Calculated properties

We ran r2SCAN on Cu7Ga (space group Fm-3m) and found that its mean Bader basin volume (Cu) is 11.7 Å³ and its mean Bader basin volume (Ga) is 12.4 Å³.

When SrScBi₃ (space group #57) is calculated with r²SCAN+rVV10, the mean Bader basin volume (Sr) is 21.2 Å³, the mean Bader basin volume (Sc) is 12.9 Å³ and the mean Bader basin volume (Bi) is 41.2 Å³.

When Ba₂Y₂O₅ (space group #12) is calculated with r2SCAN, the mean Bader basin volume (Ba) is 23.6 Å³, the mean Bader basin volume (Y) is 13.2 Å³ and the mean Bader basin volume (O) is 16.6 Å³.

We ran r²SCAN+rVV10 on Sr₂InPbP (space group #11) and found that its mean Bader basin volume (Sr) is 21.9 Å³, its mean Bader basin volume (In) is 31.2 Å³, its mean Bader basin volume (Pb) is 50.5 Å³ and its mean Bader basin volume (P) is 37.3 Å³.

We ran r²SCAN+rVV10 on FrBi2Cl7 (space group Cmmm) and found that its mean Bader basin volume (Fr) is 43.4 Å³, its mean Bader basin volume (Bi) is 19.5 Å³ and its mean Bader basin volume (Cl) is 31.9 Å³.

When AgMgSe₂ (space group #123) is calculated with r2SCAN, the mean Bader basin volume (Ag) is 17.6 Å³, the mean Bader basin volume (Mg) is 6.2 Å³ and the mean Bader basin volume (Se) is 29.2 Å³.

When RbLiCmO₃ (space group #63) is calculated with r2SCAN, the mean Bader basin volume (Rb) is 25.7 Å³, the mean Bader basin volume (Li) is 2.9 Å³, the mean Bader basin volume (Cm) is 16.6 Å³ and the mean Bader basin volume (O) is 17.1 Å³.

When Sr3Rh6As5 (space group Pmmn) is calculated with r2SCAN, the mean Bader basin volume (Sr) is 17.3 Å³, the mean Bader basin volume (Rh) is 19.0 Å³ and the mean Bader basin volume (As) is 20.0 Å³.

When CuZrSnS₄ (space group #74) is calculated with r2SCAN, the mean Bader basin volume (Cu) is 14.8 Å³, the mean Bader basin volume (Zr) is 12.7 Å³, the mean Bader basin volume (Sn) is 16.7 Å³ and the mean Bader basin volume (S) is 25.9 Å³.

When Sr₂MgSe₃ (space group #62) is calculated with r²SCAN+rVV10, the mean Bader basin volume (Sr) is 19.8 Å³, the mean Bader basin volume (Mg) is 6.3 Å³ and the mean Bader basin volume (Se) is 39.5 Å³.

We ran r2SCAN on Ca₂Pt₄GeSi₃ (space group #115) and found that its mean Bader basin volume (Ca) is 12.9 Å³, its mean Bader basin volume (Pt) is 24.4 Å³, its mean Bader basin volume (Ge) is 15.1 Å³ and its mean Bader basin volume (Si) is 12.8 Å³.

We ran r2SCAN on CrRh2Ir (space group P4/mmm) and found that its mean Bader basin volume (Cr) is 9.3 Å³, its mean Bader basin volume (Rh) is 14.3 Å³ and its mean Bader basin volume (Ir) is 16.6 Å³.

When double perovskite Ca₂MnReO₆ is calculated with r²SCAN+U, the mean Bader basin volume (Ca) is 11.4 Å³, the mean Bader basin volume (Mn) is 9.3 Å³, the mean Bader basin volume (Re) is 9.3 Å³ and the mean Bader basin volume (O) is 12.9 Å³.

We ran r²SCAN+rVV10 on ordered Sn₀.₇₅Ge₀.₂₅Se (space group #6) and found that its mean Bader basin volume (Sn) is 23.9 Å³, its mean Bader basin volume (Ge) is 20.7 Å³ and its mean Bader basin volume (Se) is 29.4 Å³.

When Pt2ZrIn (space group P63/mmc) is calculated with r2SCAN, the mean Bader basin volume (Pt) is 22.2 Å³, the mean Bader basin volume (Zr) is 13.9 Å³ and the mean Bader basin volume (In) is 16.6 Å³.

When Hf2Al3Ge3 (space group P-4m2) is calculated with r2SCAN, the mean Bader basin volume (Hf) is 15.0 Å³, the mean Bader basin volume (Al) is 13.4 Å³ and the mean Bader basin volume (Ge) is 22.0 Å³.

We ran r²SCAN+rVV10 on NaLiHgBr₄ (space group #74) and found that its mean Bader basin volume (Na) is 9.0 Å³, its mean Bader basin volume (Li) is 4.0 Å³, its mean Bader basin volume (Hg) is 26.6 Å³ and its mean Bader basin volume (Br) is 38.5 Å³.

When Zn₄Al₅ (space group #139) is calculated with r2SCAN, the mean Bader basin volume (Zn) is 16.2 Å³ and the mean Bader basin volume (Al) is 14.7 Å³.

We ran r2SCAN on KSbClF₃ (space group #61) and found that its mean Bader basin volume (K) is 20.4 Å³, its mean Bader basin volume (Sb) is 19.7 Å³, its mean Bader basin volume (Cl) is 31.6 Å³ and its mean Bader basin volume (F) is 15.5 Å³.

We ran r2SCAN on Pd(BF₄)F (space group #85) and found that its mean Bader basin volume (Pd) is 15.0 Å³, its mean Bader basin volume (B) is 1.0 Å³ and its mean Bader basin volume (F) is 14.3 Å³.

When La2Ge5 (space group Cmmm) is calculated with r2SCAN, the mean Bader basin volume (La) is 22.7 Å³ and the mean Bader basin volume (Ge) is 24.1 Å³.

When Ca₂TiMoO₆ (space group #14) is calculated with r²SCAN+U, the mean Bader basin volume (Ca) is 11.4 Å³, the mean Bader basin volume (Ti) is 6.8 Å³, the mean Bader basin volume (Mo) is 10.3 Å³ and the mean Bader basin volume (O) is 12.7 Å³.

We ran r2SCAN on Ca₂PtGe₃ (space group #191) and found that its mean Bader basin volume (Ca) is 14.0 Å³, its mean Bader basin volume (Pt) is 29.4 Å³ and its mean Bader basin volume (Ge) is 24.5 Å³.

We ran r²SCAN+rVV10 on Ba₂Pd₃As₂ (space group #14) and found that its mean Bader basin volume (Ba) is 28.0 Å³, its mean Bader basin volume (Pd) is 24.3 Å³ and its mean Bader basin volume (As) is 23.2 Å³.